[PET-MAD-S 1.6 (machine-learned potential)] tetragonal Ni6MgAlC2 (space group P4/mmm): unit cell volume = 106.8 Å³, number of formula units Z = 1